Calculated properties

LAK predicts that orthorhombic SnGeO4 in Pnc2 has a cell volume of 128.4 Å³ and a number of formula units Z of 2.
DFT-PBEsol predicts that Ta5B6 in Cmmm has a cell volume (22 atoms) of 231.4 Å³ and a volume per atom of 10.52 Å³.
PET-OMat-S (machine-learned potential) gives hexagonal ScPdP in P-62m a cell volume of 144.7 Å³, a number of atoms in the cell of 9 and a volume per atom of 16.07 Å³.
DFT-r2SCAN gives rhombohedral LiSrCa3C6N3 in R3m a cell volume V (hexagonal axes, 42 atoms) of 565.7 Å³.
DFT-r2SCAN gives rhombohedral NaInO2 in R-3m a cell volume (hexagonal axes) of 149.0 Å³, a number of atoms in the cell of 12 and a volume per atom of 12.42 Å³.
DFT-PBE gives MoCl5 in C2/m a unit cell volume of 793.9 Å³, a number of formula units Z of 4 and a volume per atom of 33.08 Å³.
SevenNet-0 (machine-learned potential) predicts that hexagonal UPt3 has a unit cell volume (8 atoms) of 144.5 Å³.
DFT-PBEsol predicts that triclinic Cd4MgSTe4 in P1 has a conventional cell volume of 318.9 Å³ and a number of formula units Z of 1.
DFT-PBEsol gives hexagonal ZnAu2Ga in P63/mmc a unit cell volume (Z = 2) of 136.4 Å³ and a volume per atom of 17.05 Å³.
DFT-r2SCAN predicts that orthorhombic Mn4GaZn in Cmmm has a cell volume (Z = 2) of 136.9 Å³.
SevenNet-l3i5 (machine-learned potential) gives CoAg in Pm-3m a unit-cell volume of 29.59 Å³ and a number of formula units Z of 1.
DFT-r2SCAN gives tetragonal LaAl11 in I41/amd a volume of the unit cell of 868.3 Å³ and a number of formula units Z of 4.
DFT-r2SCAN predicts that monoclinic Li2Zr7N10 in C2/m has a volume of the conventional unit cell of 477.7 Å³ and a number of atoms in the cell of 38.
DFT-r2SCAN gives defect chalcopyrite CdAl2Te4 a unit cell volume of 462.6 Å³ and a number of atoms in the cell of 14.
SCAN gives hexagonal InSeF in P63mc a conventional cell volume (Z = 2) of 113.0 Å³.
SevenNet-0 (machine-learned potential) predicts that tetragonal Pb2ZrTiO6 in P4mm has a volume of the conventional unit cell of 143.7 Å³ and a number of atoms in the cell of 10.